{"compound": "CuH2C10O4F12", "space_group": "No. 2", "method": "r2SCAN+rVV10", "B/G": 2.26, "compressional wave velocity [km/s]": 2.94, "shear sound velocity [km/s]": 1.55, "average elastic wave velocity vm [km/s]": 1.73, "Debye characteristic temperature [K]": 231, "amorphous limit of the lattice thermal conductivity [W m-1 K-1]": 0.67}
{"compound": "ScMgPtAu", "space_group": "No. 216", "method": "DFT (r2SCAN)", "remark": "metallic, and in good metals electrons carry most of the heat", "B/G": 3.07, "compressional wave velocity [km/s]": 4.00, "shear sound velocity [km/s]": 1.91, "average elastic wave velocity vm [km/s]": 2.15, "Debye characteristic temperature [K]": 246, "amorphous limit of the lattice thermal conductivity [W m-1 K-1]": 0.65}